First-principles data

Task: estimate the r2SCAN+rVV10 result for ordered CdTe0.75S0.25 [Pmm2, No. 25] (calculated at 300 K).
Answer: lattice thermal conductivity κL of an individual 100 nm crystallite along the a axis 1.9 W m⁻¹ K⁻¹, intragranular κ_lat along the b axis (grain size 100 nm) 1.6 W m⁻¹ K⁻¹ and lattice thermal conductivity along the c axis within a single 100 nm grain 1.4 W m⁻¹ K⁻¹

Q: What does r2SCAN meta-GGA give for a neutral N monovacancy (V_N) in B3Ba4N6Na [Im-3m, No. 229]?
A: The change in net spin moment caused by a single vacancy is 1 μB.

Task: estimate the rSCAN result for AsGeRu2Sr [Cm, No. 8] (remark: doubtful: it includes the strain energy of another functional's geometry).
Answer: E − E(I4mm ordering) 3.684 meV atom⁻¹

Task: estimate the DFT (PBEsol) result for Na3ScF6 [Fm-3m].
Answer: median of the energy distribution of optical transitions 11.16 eV

Q: What does r2SCAN+rVV10 give for C11H12N2O3S [P-1, No. 2]?
A: The me* (DOS) is 7.5 m₀, the effective DOS Nc (T = 300 K) is 5.2e+20 cm⁻³, the energy distance from the lowest conduction band to the next is 0.01 eV, the effective mass of holes is 32 m₀, the density of states effective mass of holes is 15 m₀ and the effective density of states at the valence band edge at 300 K is 1.4e+21 cm⁻³.

Q: What does r2SCAN with HSE06 band edges give for a vanadium dopant on a Zn site in Be2Se3Zn [Cc, No. 9]?
A: The trap level Et − Ev (+/0) is 1.40 eV, the trap depth Ec − Et (+/0) is 2.14 eV, the trap level Et − Ev (0/-) is 3.14 eV and the trap depth Ec − Et (0/-) is 0.39 eV.

Q: What does r2SCAN meta-GGA give for La2Cu7In3 [P2/m]?
A: The Bader partial charge averaged over La sites is 1.44 e, the Bader partial charge averaged over Cu sites is -0.34 e and the Bader partial charge averaged over In sites is -0.18 e.

Task: estimate the r2SCAN+rVV10 result for MgPdF6(01-12) [R-3] covered by Sr3SiO5(110) [P4/ncc].
Answer: ideal work of separation (W_sep) 1.20 J/m^2, smallest cross-interface atomic separation 2.03 Å and interfacial dipole energy -4.25 eV

Task: estimate the r2SCAN+U result for LiGaUCl6 [P-31c].
Answer: energy above hull (E_hull) 115 meV atom⁻¹ and ρ_calc 3.43 g/cm^3

Q: What does r2SCAN+rVV10 give for ZrWMoO7 [P21]?
A: The magnetic moment is 0.0 Bohr magnetons per atom.

Task: estimate the r2SCAN meta-GGA result for CuRhTa2 [P4mm, No. 99].
Answer: Im ε_inter at ħω = 0.5 eV 58, Im ε_inter at ħω = 0.75 eV 53, Im ε_inter at ħω = 1 eV 34, Im ε_inter at ħω = 1.25 eV 28, Im ε_inter at ħω = 1.5 eV 25 and Im ε_inter at ħω = 2 eV 18

Q: What does r2SCAN+U shifted to the HSE06 gap give for Ba3Ge2NiO8 [P-3m1, No. 164]?
A: The long-wavelength refractive index is 1.86, the electronic dielectric constant is 3.46, the n(589 nm) is 1.89, the optical anisotropy Δn in the long-wavelength limit is 0.049, the birefringence Δn at 589 nm is 0.052 and the Abbe number (νd) is 45.